First-principles data

[r2SCAN+rVV10] monoclinic Rb3La2PuS6 (C2/m, monoclinic): energy above hull (E_hull) = 2 meV/atom, cohesive energy = 4.87 eV/atom, volumetric mass density = 4.52 g/cc, formation energy with SOC = -2.103 eV/atom
[r2SCAN+rVV10] monoclinic La3PSe2 (C2/c, monoclinic): bare conduction-electron plasma energy Ep = 4.23 eV, minimum unscreened plasma energy over polarizations = 3.88 eV, lowest-energy plasmon = 1.71 eV, extent of the optically clear region above the plasmon energy = 0.06 eV, opaque-surface solar absorptance α_sol = 53 %, T_vis of a 10 nm film = 77 %
[r²SCAN] tetragonal Ca2NiPt4Si3 (P-4m2, tetragonal): μ0M = 0.030 T, spin polarization at EF = -16 %
[r²SCAN] tetragonal Sr2SnO4 (P42/ncm, tetragonal), Si substitutional on Sn (SiSn), 1 in 4: substitutional energy = -2.7 eV